Computed values

Ga₅P₂As₂Sb in R3m, #160, +1% equibiaxial strain in (10-10) by r²SCAN → ε⊥ (normal to the (10-10) plane) -0.539 %